formula  symmetry  case  theory  remark  result
Ba2TlInBr5Cl  P1  -  r2SCAN  doubtful  electron effective mass 1.28 mₑ
wurtzite gallium(III) nitride  P6₃mc  nearest-neighbor Fᵢ–Hᵢ pair  r2SCAN  F_i–H_i(+2) can rearrange into a lower defect; F_i–H_i can rearrange into a lower defect; F_i can rearrange into a lower defect  binding energy Eb (Fᵢ (q = +1) + Hᵢ (q = +1) ⇌ (Fᵢ–Hᵢ) (q = +2), positive = bound) 0.06 eV
Zn₂BeO₃  Imm2  -  r2SCAN+rVV10  -  phonon thermal conductivity κph in the direction where it is highest, from the Boltzmann equation with r2SCAN at 300 K 26.91 W/(m K)
SrIr₂Sn₂  I4/mmm  -  r2SCAN  -  interband ε2 at 3 eV 13; interband ε2 at 5 eV 6.2
Ba₂SnTe₄  P2₁/m  -  r2SCAN+rVV10  -  formation energy per atom -1.28 eV atom⁻¹
BiZrS₂  R3̄m  -  r2SCAN  -  absorption cross section per unit volume of a small sphere in water from 400 to 700 nm 25 μm²/μm³; absorption cross section per unit volume of a small sphere in water from 700 to 1350 nm 9.7 μm²/μm³
Zn3In2Ge3N8  Pm  neutral N vacancy (site 2 of 8), 32-atom cell  HSE06  -  computed E_gap (HOMO-LUMO) 0.000 eV
LiBaPaTe₃  P2₁/m  -  r2SCAN+rVV10  -  computed bandgap energy 0.00 eV
beta-magnesium molybdate  C2/m  -  r2SCAN  -  B/G ratio 2.73; longitudinal sound velocity vL 6.05 km s⁻¹; shear wave velocity 3.00 km s⁻¹; mean sound velocity vm 3.37 km s⁻¹; Debye characteristic temperature 422 K; theoretical minimum κL 1.2 W/(m K)
HfTiMn₂  P4/mmm  -  r2SCAN  -  formation energy per atom -0.03 eV atom⁻¹
LuInN₂  R3̄m  temperature: 300  r2SCAN+rVV10  -  phonon thermal conductivity κph in the direction where it is highest, from the Boltzmann equation with r2SCAN at 300 K 17.77 W/(m K); average lattice thermal conductivity κL at 300 K without isotope scattering (Boltzmann transport equation, r2SCAN) 16.34 W/(m K); r2SCAN BTE 4ph share of heat-carrying phonon scattering at T = 300 K 8.0 %; phonon mean free path at 50% cumulative lattice thermal conductivity at 300 K (BTE, r2SCAN) 37.9 nm; lattice thermal conductivity along the a axis at 300 K from the Boltzmann transport equation with r2SCAN 17.77 W/(m K); lattice thermal conductivity along the b axis at 300 K (BTE, r2SCAN) 17.77 W/(m K)
BaRhGe3  Fmm2  -  LAK  -  density of states within about 0.4 eV of the Fermi energy 0.414 states/eV per atom
VWTaC₃(112̄0) surface  P3m1  slab thickness = 4.6 Å  HSE06  -  computed bandgap energy 0.00 eV
BaSr₂PbTe₄  Cmmm  temperature: 600, bands: hse06, doping: 21  r2SCAN's bands fitted to HSE06's (with spin-orbit coupling)  -  bandgap of the input band structure (HSE06 with spin-orbit coupling, negative if the bands overlap) 2.18 eV
magnesium carbonate  P321  -  HSE06  -  computed Eg (direct) 7.25 eV; computed Eg (with SOC) 6.98 eV
P63/mmc Hf3Al3C5(0001) on P63mc CdS(10-10)  -  -  r2SCAN+rVV10  this method failed a lab check: work of separation  separation work 1.64 J m⁻²
Ag₅Sb  P6̄2c  non-spin-polarized  r2SCAN+rVV10  -  formation energy per atom 0.05 eV atom⁻¹
Ca2PaS4  Pbam  -  HSE06  -  computed Eg (direct) 2.10 eV
Cs2LuF5  C2/m  -  r2SCAN  -  phonon free energy at 50 K 32 meV atom⁻¹; phonon free energy at 100 K 26 meV atom⁻¹; phonon free energy at 200 K 3 meV atom⁻¹; phonon free energy at 298 K -31 meV atom⁻¹; phonon free energy at 600 K -177 meV atom⁻¹; phonon free energy at 1000 K -428 meV atom⁻¹
Al₃InPAsSb₂  Amm2  -  HISS  -  volume per atom 26.3 Å³ per atom
ilmenite-type calcium metaplumbate  -  -  AK13  -  mean electronic dielectric constant ε∞ 4.203; orientationally averaged refractive index in the long-wavelength limit 2.050; Δn (ne − no) -0.205
ScAgGa₆  Cmmm  -  r2SCAN  -  average net Bader charge per Sc atom 1.44 e; average net Bader charge per Ag atom -0.43 e; average net Bader charge per Ga atom -0.17 e
AgSnBi  P4₂/mmc  -  SevenNet-0 (machine-learned potential)  -  volume per atom 28.3 Å³ per atom
AgGa₂AsSe₂  I4̄m2  Ni(Ga)  r2SCAN+rVV10 with HSE06 band edges  -  acceptor ionization energy (0/-1) 0.37 eV; acceptor level (0/-1) below Ec 0.55 eV
TmPtSb  F4̄3m  Hᵢ  r2SCAN with HSE06 band edges  4f levels left out  transition level (+1/-1) above Ev 0.14 eV; transition level (+1/-1) below Ec 0.48 eV
YbAu₄(110) surface  I4/m  Au termination above Au and Yb  r2SCAN  -  half the trace of the surface stress tensor (tensile positive) 0.9 N/m
Pt₅Ga  Cmmm  -  r2SCAN  -  plasma frequency 4.62 eV; rms Fermi velocity ⟨v_F²⟩^(1/2) 3.83 ×10⁵ m/s; λ × ρ0 10.2 ×10⁻¹⁶ Ω m²; lowest free-carrier plasma energy 4.07 eV; maximum plasma frequency 5.13 eV; ρ0λ along the best axis 8.50 ×10⁻¹⁶ Ω m²
cubic NbFeSb(110)/orthorhombic ZrO₂(110) stack  -  -  r2SCAN+rVV10 with HSE06 band edges  -  Ev(film) - Ev(substrate) 3.42 eV; Ec(film) - Ec(substrate) -0.822 eV
Fe₃CoPd₂Ni₆  Pm  -  PBEsol  -  density of states within about 0.4 eV of the Fermi energy 0.820 states/eV per atom; spin polarisation near the Fermi level -56.77 %; maximum spin magnetic moment on a single atom 2.949 μ_B
lanthanum yttrium oxide(010) surface  Imma  a half-occupied layer of LaO termination above O  r2SCAN  -  surface relaxation Δz of the outer La atoms (relative to the slab center, outward positive) 0.02 angstrom; surface relaxation Δz of the outer O atoms (relative to the slab center, outward positive) -0.15 angstrom
TbMoO₄Cl  C2/m  temperature: 300 K  r2SCAN  -  median free path of the heat carriers 16 nm; median group speed of heat-conducting phonon modes 2.6 km s⁻¹; thermal-conductivity-weighted median phonon lifetime 5.0 ps
MgZnSe₄  P2₁/c  -  r2SCAN+rVV10  -  calculated density 5.24 g/cm3; E_compound − E_competing phases 57 meV atom⁻¹; cohesive energy (E_coh) 3.11 eV atom⁻¹